r2SCAN+U run on manganostibite (AsMn₇O₁₂Sb) finished: electron m* (∥ a) = 0.37 m_0, conduction-band effective mass along b = 0.38 m_0, electron m* (∥ c) = 0.40 m_0
r²SCAN run on AgF₆Re (space group No. 148) finished: electron eff. mass (ab plane) = 11 m_0, electron m* (∥ c) = 11 m_0
r²SCAN run on β-zirconium molybdate finished: electron effective mass in a direction tilted 14 degrees from the c axis = 1.2 m_0, effective mass of electrons at an angle of 14° to the normal of the (100) plane = 2.7 m_0, conduction-band effective mass along b = 2.9 m_0
r2SCAN+rVV10 run on Al₂Se₃ (aluminum selenide) (space group No. 44) finished: electron m* (∥ a) = 0.24 m_0, conduction-band effective mass along b = 0.45 m_0, electron m* (∥ c) = 0.67 m_0
r²SCAN run on HfN₄Zr₂ (space group No. 63) finished: electron m* (∥ a) = 0.34 m_0, conduction-band effective mass along b = 0.44 m_0, electron m* (∥ c) = 0.57 m_0
r2SCAN+rVV10 run on C6H21Cl3N2 (space group P21) finished: m_e* (3° from [101]) = 0.94 m_0, electron mass transverse to that direction = 0.90 m_0
r²SCAN run on Na₈CmO₆ (space group No. 2) finished: electron effective mass in a direction tilted 12 degrees from the c axis = 3.5 m_0, m_e* (30° from [101]) = 5.3 m_0, effective electron mass at 11° to the b* axis = 8.5 m_0
r²SCAN run on EuMo₂O₈Tl (space group No. 60) finished: electron m* (∥ a) = 4.4 m_0, electron m* (∥ c) = 10 m_0
r2SCAN+rVV10 run on Br₈CdIn₃K₃ (space group No. 166) finished: electron eff. mass (ab plane) = 0.98 m_0, electron m* (∥ c) = 1.1 m_0
r²SCAN run on FHoSe (space group No. 62) finished: electron m* (∥ a) = 0.66 m_0, conduction-band effective mass along b = 2.0 m_0, electron m* (∥ c) = 22 m_0
r²SCAN run on ordered Sr₀.₅Ca₀.₅O (space group No. 123) finished: electron eff. mass (ab plane) = 0.55 m_0, electron m* (∥ c) = 0.57 m_0
r2SCAN+rVV10 run on Br₆Na₂RbSc (space group No. 146) finished: electron eff. mass (ab plane) = 32 m_0, electron m* (∥ c) = 12 m_0
r²SCAN run on Y2AgCuO4 (space group P-6m2) finished: electron eff. mass (ab plane) = 1.4 m_0, electron m* (∥ c) = 0.66 m_0
r2SCAN+rVV10 run on HoS₄TbTl₂ (space group No. 10) finished: electron effective mass at 3° from the normal to the ab plane = 0.70 m_0, electron effective mass at 3° from the a axis = 1.2 m_0, conduction-band effective mass along b = 1.3 m_0
r2SCAN+rVV10 run on Rb2NbI6 (space group C2/m) finished: effective mass of electrons at an angle of 14° to the normal of the (100) plane = 3.0 m_0, electron effective mass in a direction tilted 14 degrees from the c axis = 4.4 m_0, conduction-band effective mass along b = 4.6 m_0
r²SCAN run on Ac₂IrO₆ (space group No. 14) finished: electron effective mass at 16° from the a axis = 1.9 m_0, electron effective mass at 16° from the normal to the ab plane = 5.2 m_0, conduction-band effective mass along b = 5.2 m_0
r2SCAN+rVV10 run on As₃Cs₆In (space group No. 11) finished: m_e* (19° from [101]) = 0.27 m_0, m_e* (10° from [10−1]) = 0.30 m_0, conduction-band effective mass along b = 0.44 m_0
r2SCAN+U run on Ca2NiTa2O8 (space group C2/c) finished: electron m* (∥ c) = 2.1 m_0, conduction-band effective mass along b = 2.9 m_0
r2SCAN+rVV10 run on Au₂BaF₁₂ (space group No. 1) finished: m_e* (11° from [011]) = 2.9 m_0, effective electron mass at 25° to the b* axis = 4.9 m_0, electron effective mass at 16° from the a axis = 8.1 m_0
r²SCAN run on CoH₃Lu (space group No. 63) finished: conduction-band effective mass along b = 0.45 m_0, electron m* (∥ a) = 0.55 m_0, electron m* (∥ c) = 0.88 m_0
r²SCAN run on Cd₂OSe (space group No. 122) finished: electron eff. mass (ab plane) = 0.089 m_0, electron m* (∥ c) = 0.058 m_0
r²SCAN run on huntite-type Al₃B₄LuO₁₂ finished: electron eff. mass (ab plane) = 5.7 m_0, electron m* (∥ c) = 1.3 m_0
r²SCAN run on O₈RaV₂Zr (space group No. 164) finished: electron eff. mass (ab plane) = 1.0 m_0, electron m* (∥ c) = 3.5 m_0
r²SCAN run on K₃O₉Pu₂Y (space group No. 164) finished: electron eff. mass (ab plane) = 19 m_0, electron m* (∥ c) = 16 m_0